DFT results

Formula & Space group & System & Method & Remark & Result \\
\hline
calcite-type nickel carbonate & - & - & r2SCAN+U & - & average on-site harmonic force constant for nickel 193 N/m; average on-site harmonic force constant for carbon 908 N/m; average on-site harmonic force constant for oxygen 426 N/m \\
(100) GeRhTm surface & Pnma & 2 Tm termination above Rh & r2SCAN meta-GGA & - & work function 3.24 eV \\
ScCo2Sn & I4/mmm & double counting: fixed, bands: pbesol, kelvin: 600 & PBEsol+DMFT at 600 K with a fixed double counting & - & spectral weight on magnetic ions normalised to the total at the poorer edge of the DMFT energy gap, assigned 0 if there is no gap or a broad band sets it 0.00 % \\
ZrCl4 & P2/c & electrons & HSE06 + SOC & - & Seebeck coefficient at room temperature and a carrier concentration of 1e+18 cm⁻³ -714 μV K⁻¹; Seebeck coefficient at room temperature and a carrier concentration of 1e+19 cm⁻³ -516 μV K⁻¹; Seebeck coefficient at room temperature and a carrier concentration of 1e+20 cm⁻³ -320 μV K⁻¹; Seebeck coefficient at room temperature and a carrier concentration of 1e+21 cm⁻³ -142 μV K⁻¹ \\
IrLa$_{4}$Sb & P2$_{1}$/m & recoil-free γ-ray resonance absorption by antimony-121 & r2SCAN meta-GGA & - & Sb Mössbauer shift δ (w.r.t. InSb) 1.05 mm/s; Sb quadrupole coupling constant 3.02 mm/s; Sb-site V$_{zz}$ -6.88 ×10²¹ V/m²; EFG asymmetry parameter η at the Sb site 0.26 \\
MgTiNb & Cmme & - & r2SCAN meta-GGA & - & unsigned quadrupole coupling constant (QCC) of Ti 10.2 MHz; highest nuclear quadrupole resonance frequency of titanium 2.00 MHz; Nb-site V$_{zz}$ -2.31 ×10²¹ V/m²; EFG asymmetry parameter η at the Nb site 0.87; unsigned quadrupole coupling constant (QCC) of Nb 17.9 MHz; highest nuclear quadrupole resonance frequency of niobium 2.79 MHz \\
Ge3Te2Se & P-3m1 & Se vacancy, in the growth that favours it most & r2SCAN+rVV10 with HSE06 band edges & further charges may be stable & E$_{form}$ (E$_{F}$ at midgap) 2.67 eV \\
AgAl$_{6}$Ca & P4/mmm & - & AM05 & doubtful: it includes the strain energy of another functional's geometry & E$_{f}$ -0.08 eV per atom \\